DFT results

[DFT-PBEsol] Cd₃Hg₃Se₂S₄ (space group Cm): mean atomic volume = 26 Å^3/atom
[DFT-r2SCAN] SrHg₂O₂Cl₂ (space group P2₁/c), hole self-trapping: EST = 0.36 eV, trap level above the valence band edge = 1.17 eV, lattice distortion energy = 0.81 eV, hopping barrier = 0.15 eV